DFT (r2SCAN) predicts that rhombohedral Ba4Nb2WO12 (R3m, rhombohedral) (at 600 kelvin) has a lattice contribution to the thermal conductivity along a within one grain of size 100 nm of 1.6 W/m·K, a phonon thermal conductivity in the b direction inside one 100 nm grain of 1.6 W/m·K and a grain-interior phonon thermal conductivity parallel to c at 100 nm grain size of 1.0 W/m·K.

DFT (r2SCAN) predicts that orthorhombic CaB2C6 (Fmm2, orthorhombic) (at 300 kelvin) has a lattice contribution to the thermal conductivity along a within one grain of size 100 nm of 60 W/m·K, a phonon thermal conductivity in the b direction inside one 100 nm grain of 6.4 W/m·K and a grain-interior phonon thermal conductivity parallel to c at 100 nm grain size of 53 W/m·K.

DFT (r2SCAN) predicts that tetragonal CuAlGeS4 (I-4, tetragonal) (at 600 kelvin) has a lattice contribution to the thermal conductivity along a within one grain of size 100 nm of 2.5 W/m·K, a phonon thermal conductivity in the b direction inside one 100 nm grain of 2.5 W/m·K and a grain-interior phonon thermal conductivity parallel to c at 100 nm grain size of 2.4 W/m·K.

r2SCAN+U predicts that monoclinic NiPdGaF6 (C2/c, monoclinic) (at 300 kelvin) has a lattice contribution to the thermal conductivity along a within one grain of size 100 nm of 3.0 W/m·K, a phonon thermal conductivity in the b direction inside one 100 nm grain of 3.2 W/m·K and a grain-interior phonon thermal conductivity parallel to c at 100 nm grain size of 1.2 W/m·K.

DFT (r2SCAN) gives tetragonal PrBi2O4Cl (P4/mmm, tetragonal) (at 300 kelvin) a lattice contribution to the thermal conductivity along a within one grain of size 100 nm of 5.8 W/m·K, a phonon thermal conductivity in the b direction inside one 100 nm grain of 5.8 W/m·K and a grain-interior phonon thermal conductivity parallel to c at 100 nm grain size of 0.80 W/m·K.

DFT (r2SCAN) gives monoclinic MgGeB2O6 (C2/c, monoclinic) (at 600 kelvin) a lattice contribution to the thermal conductivity along a within one grain of size 100 nm of 5.4 W/m·K, a phonon thermal conductivity in the b direction inside one 100 nm grain of 4.3 W/m·K and a grain-interior phonon thermal conductivity parallel to c at 100 nm grain size of 5.0 W/m·K.

r2SCAN+U predicts that triclinic CuCo2(AsO4)2 (P-1, triclinic) (at 600 kelvin) has a lattice contribution to the thermal conductivity along a within one grain of size 100 nm of 3.4 W/m·K, a phonon thermal conductivity in the b direction inside one 100 nm grain of 3.0 W/m·K and a grain-interior phonon thermal conductivity parallel to c at 100 nm grain size of 2.6 W/m·K.

DFT (r2SCAN) gives monoclinic SrTi(PO4)2 (C2/c, monoclinic) (at 300 kelvin) a lattice contribution to the thermal conductivity along a within one grain of size 100 nm of 1.6 W/m·K, a phonon thermal conductivity in the b direction inside one 100 nm grain of 2.9 W/m·K and a grain-interior phonon thermal conductivity parallel to c at 100 nm grain size of 2.1 W/m·K.